Calculated properties

rhombohedral Fr2TlMo3F12 (space group R-3m) | HSE | computed bandgap 3.33 eV